First-principles data

formula; space group; case; functional; remark; result
orthorhombic SrBi2Nb2O9; -; -; r2SCAN meta-GGA; -; total magnetic moment per atom 0.00 μB/atom
Fd-3m ZrW2(110) on Cmcm NiB(010); -; -; r²SCAN+rVV10; -; "work of separation (WoS) 4.66 J/m2; shortest film–substrate distance 2.15 angstrom; junction contact potential -1.02 eV"
Cs4KPb3F12; Im-3m; -; r2SCAN meta-GGA; -; electronic density of states N(EF) with SO coupling 0.27 per eV per atom
orthorhombic Ba2SrThTe7; Imm2; -; HSE06 hybrid DFT; -; total magnetic moment per atom 0.00 μB/atom
Ca5As3; P63/mcm; -; r²SCAN+rVV10; -; "zz component of the As electric-field-gradient tensor in its principal axis system 3.96 ×10²¹ V/m²; As-site field-gradient asymmetry parameter 0.91; magnitude of the As quadrupole coupling constant 29.8 MHz; highest As NQR frequency 16.8 MHz"
monoclinic ZrTi2NiPd3As4; Pm; -; r2SCAN meta-GGA; -; "avg. Bader vol. (Zr) 13.5 Å³; avg. Bader vol. (Ti) 10.7 Å³; avg. Bader vol. (Ni) 13.3 Å³; avg. Bader vol. (Pd) 17.6 Å³; avg. Bader vol. (As) 20.5 Å³"
AlGaN2(110) [wurtzite (10-10)] deposited on GaSe(0001) (P6_3/mmc); -; -; r²SCAN+rVV10 with HSE06 band edges; -; "valence band lineup (AlGaN2 measured from GaSe) -1.05 eV; conduction band lineup (AlGaN2 measured from GaSe) 1.55 eV"
monoclinic CaSn5Se6; C2/m; -; HSE06 hybrid DFT; -; calculated bandgap 0.39 eV
Bi2CdS4; R-3m; -; r²SCAN+D4; -; volume 24.5 Å³ per atom
cubic VCr3; Fm-3m; -; r²SCAN + spin-orbit coupling; -; orbital magnetic moment of vanadium with spins along the a axis -0.021 Bohr magnetons
rhombohedral Li4SrAs2; R-3m; -; r2SCAN meta-GGA; -; "crystallographic density Dx 3.288 g cm⁻³; mean nearest-neighbour distance 2.673 angstrom; unit-cell parameter a 4.394 angstrom; c-axis lattice parameter 24.03 angstrom; mean distance d_avg of the 7 nearest atoms from the As site 2.670 angstrom"
tetragonal AgNi2Ga; P4/mmm; -; HSEsol; -; DOS near EF (about ±0.2 eV) 0.195 states/eV per atom
orthorhombic NdCu4P2; Pnnm; -; r2SCAN meta-GGA; -; "avg. Bader vol. (Nd) 18.1 Å³; avg. Bader vol. (Cu) 12.1 Å³; avg. Bader vol. (P) 18.3 Å³"
LiLa2FeO6; R-3; +1.5% uniaxial strain along [0001]; DFT (PBEsol); not the ground state; "maximum local spin moment 2.286 Bohr magnetons; strain energy per atom 1.459 meV atom⁻¹; uniaxial tensile stress (negative in compression) 2.972 GPa"
monoclinic TlTaOBr4; C2; -; r²SCAN + spin-orbit coupling; -; "spin splitting ΔEVB 0.00 meV; spin-splitting energy ΔE (CB) 1 meV"
hexagonal La8IrIn3; P6_3mc; -; r2SCAN meta-GGA; -; "modulus of elasticity in shear 17.8 GPa; elastic modulus (E) 46.6 GPa; Poisson's ratio ν 0.31; crystallographic density Dx 7.11 g cm⁻³; bulk modulus −V(∂P/∂V) 38.9 GPa; universal elastic anisotropy (AU) 0.51"